Computed values

triclinic Cu2Fe3Nb(PO4)6 in P1, no. 1 by r2SCAN+U -> energy above hull 42 meV/atom, density 3.62 g/cm³
orthorhombic CaYbInS4 in Pnma, no. 62, for T = 300 K by r2SCAN+rVV10 -> lattice thermal conductivity 3.5 W/(m K), isotopically pure lattice thermal conductivity 3.5 W/(m K), lattice thermal conductivity in 100 nm grains 2.0 W/(m K), lattice thermal diffusivity 2.3 mm²/s, isochoric heat capacity 1.51 MJ/(m³ K), heat capacity weighted anharmonic linewidth percent of frequency 1.6
hexagonal TbYH2I4 in P-6m2, no. 187 by r2SCAN+rVV10 (remark: 4f levels left out) -> energy above hull 0.0 meV/atom, density 5.92 g/cm³, formation energy with spin-orbit coupling -1.388 eV/atom
BaTi8S16 in P-3m1 by r2SCAN+rVV10 -> wavelength (dip in reflectance) 400 nm, reflectance (dip in reflectance) 21 %
tetragonal Cu2InGaSe4 in I-4, no. 82 by DFT-r2SCAN -> theoretical band gap 0.31 eV
Rb2Na4Co2O5 in P42/mnm by r2SCAN+U and HSE06 -> electronic permittivity 3.10, ionic permittivity 9.20, refractive index 1.76, birefringence 0.016, reflectance below the gap 0.076, electronic polarisability 20.7 Å³ per formula unit
orthorhombic RhZn5 in Cmmm, no. 65 by DFT-r2SCAN -> mean Bader basin volume (Rh) 17.5 Å³, mean Bader basin volume (Zn) 12.9 Å³
F-43m AlSb(100) on I-4 ZnIn2Te4(100) by r2SCAN+rVV10 with HSE06 band edges -> valence offset (film less substrate) 0.0423 eV, conduction offset (film less substrate) 0.150 eV